Computed values

compound & space group & functional & remark & result \\
\hline
MgF2 & Fd-3m & DFT-PBEsol & - & unit cell volume (24 atoms) 642.4 Å³; volume per atom 26.77 Å³ \\
Ni2SiO4 & Fd-3m & vdW-DF2 & - & cell volume (56 atoms) 565.6 Å³ \\
Ho3PS2 & Immm & DFT-r2SCAN & - & unit cell volume 253.6 Å³; number of formula units Z 2; volume per atom 21.13 Å³ \\
Sc3GaN3As & P3m1 & SCAN & - & conventional cell volume 129.4 Å³; number of atoms in the cell 8 \\
Ga2Mg6Ca & R-3m & DFT-r2SCAN & - & unit cell volume (hexagonal axes, Z = 3) 658.3 Å³ \\
TiLu2O5 & C2/c & r²SCAN+rVV10 & - & volume of the unit cell (32 atoms) 397.4 Å³; volume per atom 12.42 Å³ \\
Si3As4 & P-43m & r²SCAN+SOC & - & unit cell volume 151.1 Å³; number of atoms in the cell 7 \\
Na2Ta5N8 & P2/c & DFT-r2SCAN & - & volume of the conventional unit cell (Z = 2) 351.3 Å³; volume per atom 11.71 Å³ \\
Al2Ga2InP5 & Cm & GFN1-xTB (tight binding) & - & cell volume V 451.1 Å³; number of formula units Z 2 \\
Nb2SnO6 & C2/c & r²SCAN+rVV10 & - & unit-cell volume (Z = 4) 462.6 Å³ \\
Heusler InAg2Y & - & HISS & - & cell volume 338.7 Å³; number of atoms in the cell 16 \\
MgO2 & Pa-3 & PET-OMat-S (machine-learned potential) & - & unit cell volume 117.7 Å³; number of atoms in the cell 12 \\
zinc-blende TaN & F-43m & MACE-MPA-0 (machine-learned potential) & - & unit cell volume (8 atoms) 100.9 Å³ \\
K4ClF3 & Pm-3m & DFT (LDA) & - & unit cell volume (8 atoms) 167.4 Å³ \\
Li3CsF4 & Pm-3m & PET-OMAD-S (machine-learned potential) & - & cell volume 130.5 Å³; number of formula units Z 1 \\
Sr2CrReO6 & Fm-3m & DFT-PBEsol & doubtful & unit cell volume (40 atoms) 468.4 Å³; volume per atom 11.71 Å³ \\
Sc2Cd2O5 & R3m & DFT-HSE06 & - & unit cell volume (hexagonal axes) 375.7 Å³; number of atoms in the cell 27; volume per atom 13.91 Å³ \\
YScCdAg & F-43m & rSCAN & - & unit cell volume 366.9 Å³; number of formula units Z 4; volume per atom 22.93 Å³ \\
MoV2NiO6 & R3 & MACE-MPA-0 (machine-learned potential) & not the ground state; doubtful: it relaxed to a cell whose proportions differ from the given one's by over 8% & volume of the unit cell (hexagonal axes, Z = 3) 330.1 Å³; volume per atom 11.00 Å³ \\
CrVO4-type GaPO4 & Cmcm & DFT-r2SCAN & - & volume of the conventional unit cell 247.1 Å³; number of atoms in the cell 24 \\
AlCo3Ti2 & P6_3/mmc & DFT-r2SCAN & - & volume of the unit cell 154.2 Å³; number of formula units Z 2; volume per atom 12.85 Å³ \\
Sn3Pb5 & R3m & DFT-r2SCAN & - & volume of the conventional unit cell (hexagonal axes, Z = 3) 949.1 Å³; volume per atom 39.55 Å³ \\
WMo2Pt & Ama2 & PET-MAD-S 1.6 (machine-learned potential) & - & conventional cell volume (16 atoms) 248.7 Å³ \\
CdZnAgPd & F-43m & DFT-r2SCAN & - & unit cell volume 260.6 Å³; number of formula units Z 4; volume per atom 16.29 Å³ \\
BaNi2SnSb & P4/nmm & PET-OMat-S (machine-learned potential) & - & cell volume 222.5 Å³; number of atoms in the cell 10 \\
ZrTi2HfO & P4/mmm & DFT-r2SCAN & - & volume of the unit cell 81.34 Å³; number of formula units Z 1 \\
In3Hg2Li3Te8 & P-4 & SevenNet-l3i5 (machine-learned potential) & - & unit cell volume (16 atoms) 556.5 Å³; volume per atom 34.78 Å³ \\
Al2Os2La & I4/mmm & DFT-r2SCAN & - & cell volume 192.6 Å³; number of atoms in the cell 10 \\
Zn2Na & P6/mmm & DFT-r2SCAN & - & unit cell volume (Z = 1) 55.65 Å³ \\
Mo3GaC2 & P63/mmc & SOGGA & - & conventional cell volume 144.8 Å³; number of formula units Z 2; volume per atom 12.07 Å³ \\
CdLa2Si & Fm-3m & DFT-PBEsol & - & cell volume V 419.8 Å³; number of atoms in the cell 16 \\
Al3BiO6 & Pm & SevenNet-l3i5 (machine-learned potential) & - & volume of the unit cell (10 atoms) 147.2 Å³ \\